zinc-blende GaAs (F-43m) by DFT (PBE) => cell volume 189.9 Å³, number of formula units Z 4
BaGa2Se4 (I422) by r²SCAN+rVV10 => cell volume (14 atoms) 399.1 Å³
gallium sesquiselenide (Ga2Se3) (R-3m) by HSE06+D3 => cell volume (hexagonal axes, 15 atoms) 310.7 Å³
Zr3Zn (Pmmm) by WC => cell volume 79.74 Å³, number of atoms in the cell 4, volume per atom 19.94 Å³
ZrNi2Ge3 (I4/mmm) by DFT (PBEsol) => cell volume (24 atoms) 361.9 Å³
VGeSi (I4mm) by SevenNet-0 (machine-learned potential) => cell volume (6 atoms) 82.47 Å³
LaAgAl3 (I4mm) by r2SCAN meta-GGA => cell volume (Z = 2) 210.8 Å³
CrTaO4 (I41md) by r²SCAN+U => cell volume (Z = 4) 261.6 Å³, volume per atom 10.90 Å³
Cr3PdSi6 (C2/m) by DFT (PBE) => cell volume (20 atoms) 290.0 Å³
Cu2VTe2S2 (Cmm2) by rVV10 => cell volume (Z = 2) 343.1 Å³
Gd2SeP (R-3m) by SevenNet-l3i5 (machine-learned potential) => cell volume (hexagonal axes) 293.4 Å³, number of formula units Z 3, volume per atom 24.45 Å³
TiCo3Ni2 (Amm2) by r2SCAN meta-GGA (remark: doubtful) => cell volume (Z = 2) 137.0 Å³
Ba3SrTaNbS9 (P3m1) by HSE06 hybrid DFT => cell volume 409.6 Å³, number of formula units Z 1, volume per atom 27.31 Å³
CsCl-type LiPd (Pm-3m) by DFT-LDA => cell volume 24.22 Å³, number of formula units Z 1
C11H12ClNO4S (P-1) by r²SCAN+rVV10 => cell volume (60 atoms) 574.8 Å³, volume per atom 9.580 Å³
Nb2Be3Al (P6_3/mmc) by r2SCAN meta-GGA => cell volume (12 atoms) 151.8 Å³